First-principles data

compound & space group & method & remark & result \\
\hline
barium nickel boride (BaNi2B2) & I4/mmm & PBEsol & - & magnetic moment 0.00 μB per formula unit \\
lanthanum germanide (La2Ge) & P-62m & r²SCAN & - & net magnetic moment 2.0 μB/formula unit \\
V2Sn3Se10 & C2/m & LDA & another spin order may be lower & magnetic moment 1.52 μB per formula unit \\
C40 VSi2 & - & r²SCAN & the magnetic order is undecided & total magnetic moment per formula unit 0.19 μB \\
lithium gold nitride (Li3AuN4) & P4/mmm & PBE & - & net magnetic moment 0.00 μB/formula unit \\
V2Mn2Fe2GeSi & P-4m2 & r²SCAN & - & total spin moment per formula unit 0.00 μB \\
intermetallic V2In & I4/mmm & r2SCAN+rVV10 & - & M_tot per f.u. 0.00 Bohr magnetons \\
molybdenum nitride (Mo2N) & P-31m & r²SCAN & - & total magnetic moment 0.00 μB per formula unit \\
SrZnBi2 & Cmcm & r2SCAN+rVV10 & - & total spin moment per formula unit 0.00 μB \\
MgBeS2 & I-42d & HSE06 & - & magnetic moment 0.00 μB per formula unit \\
copper manganese selenide (CuMn2Se4) & C2/m & LDA & doubtful: the result may owe much to the strain of another method's geometry; another spin order may be lower & net magnetic moment 6.58 μB per formula unit \\
intermetallic La2Ru3CoZn4 & P-4m2 & optB88-vdW & doubtful; another spin order may be lower & total spin moment 0.96 μB per formula unit \\
Mn3Fe2Pt & P3m1 & PBEsol & not the ground state; doubtful & magnetic moment 2.53 μB per formula unit \\
Al2SeS2 & I4_1md & HSE06 & - & total spin moment 0.00 μB per formula unit \\
thorium rhodium phosphide (ThRh2P2) & P4/nmm & r²SCAN & the magnetic order is undecided & magnetic moment per formula unit 0.43 μB \\
BaSrGdNbO6 & P2_1 & r2SCAN+rVV10 & the magnetic order is undecided & net magnetic moment 7.0 μB/formula unit \\